DFT results

DFT-r2SCAN run on CaLaRh2Al (space group Imm2) finished: ρλ along the worst axis = 33.0 ×10⁻¹⁶ Ω m²
DFT-HSE06 run on CaF2 (space group Fm-3m), La on Ca's site next to La on Ca's site finished: E_b (> 0 is attractive) for Fermi level at the host's own trapped hole's level = -0.56 eV, E_b (> 0 is attractive) for Fermi energy at mid-gap = -0.56 eV, E_b (> 0 is attractive) for neutral defects = 1.02 eV
rev-vdW-DF2 run on YLuCl2Br4 (space group C2), +1.5% biaxial strain in the (001) plane finished: volume = 33.3 Å3/atom
DFT-HSE06 run on amorphous Al2O3, interstitial B (remark: this method missed its lab check; a learned potential made the glass; only 2 of 6 sites gave a value) finished: spread (1σ) across sites of the vertical defect level above E_v for charge +2 to +1 = 0.19 eV
DFT-r2SCAN run on TiSi on Si(111), with segregated As finished: interfacial energy σ = 1.16 J/m^2
DFT-HSE06 run on Cd3ZnTe4 (space group I-42m), tellurium-on-cadmium antisite defect (TeCd), 4d position, fractional coordinates 0, 0.5, 0.25 (remark: further charges may be stable) finished: trap level E_t − E_v (+/2+) = 0.18 eV, trap depth E_c − E_t (+/2+) = 1.53 eV, trap level E_t − E_v (0/+) = 0.46 eV, trap depth E_c − E_t (0/+) = 1.25 eV, trap level E_t − E_v (2-/0) = 1.55 eV, trap depth E_c − E_t (2-/0) = 0.16 eV
DFT-HSE06 run on BaCdAl (space group I4/mmm) finished: ΔE_f = -0.23 eV per atom
DFT-r2SCAN run on Hf2Pd (space group I4/mmm) finished: lowest q = 0 optical phonon frequency ν_opt (minus sign if imaginary) = 111.3 1/cm